DFT (PBEsol) predicts that C15 YCo$_{2}$ has a bulk resistivity at room temperature of 39.0 uOhm cm. HSE06 with spin–orbit coupling gives conduction electrons in silver magnesium tin selenide (Ag$_{2}$MgSnSe$_{4}$) [I$\bar{4}$] a Seebeck coefficient α for a doping density of 1e+18/cm³ at 900 K of -401 μV K⁻¹, a Seebeck coefficient α for a doping density of 1e+19/cm³ at 900 K of -213 μV K⁻¹ and a Seebeck coefficient α for a doping density of 1e+20/cm³ at 900 K of -83 μV K⁻¹. r²SCAN+U+rVV10 shifted to the HSE06 gap gives Tl2Fe2Cl7 [Cm] a calculated offset of the absorption onset above the band gap of 0.58 eV, a direct absorption onset at α = 10 μm⁻¹ of 3.83 eV, a direct-transition absorption coefficient α(589 nm) of 0.00 per μm and an ideal PCE at 0.5 μm absorber thickness (direct transitions only) of 4.3 %. r²SCAN+rVV10 predicts that C$_{12}$H$_{18}$N$_{2}$O$_{2}$ [P2$_{1}$/c] has an oxygen electric field gradient (V$_{zz}$) of -14.1 ×10²¹ V/m², an O-site field-gradient asymmetry parameter of 0.39, an absolute value of eQV_zz/h at the oxygen nucleus of 8.70 MHz, a max. NQR freq. (O) of 2.54 MHz, a nitrogen electric field gradient (V$_{zz}$) of -8.12 ×10²¹ V/m² and a N-site field-gradient asymmetry parameter of 0.07. r2SCAN meta-GGA predicts that SrCaFe2As2F2 [P4mm] (at 300 K) has a size of cubic forces relative to harmonic forces in per cent for classical thermal motion of 20, a 100 × τ$_{4ph}$⁻¹/τ$_{total}$⁻¹ for heat-carrying modes of 16 and a percentage of lattice thermal conductivity from wave-like tunnelling of 3. r2SCAN meta-GGA gives strontium cerium bismuth oxide (Sr$_{2}$CeBiO$_{6}$) [P2$_{1}$/c] a reflectance at 450 nm of 12 %, a reflectance at 550 nm of 11 %, a reflectance at 633 nm of 26 % and a reflectance at 650 nm of 27 %. MS-PBEl gives cesium neptunium iodide (Cs$_{2}$NpI$_{6}$) [Fm$\bar{3}$m] (remark: doubtful) an electron effective mass m* of 3.21 m0. r2SCAN meta-GGA predicts that La5MgRe3O16 [P-1] has a net magnetization of 0.00 μ_B/atom.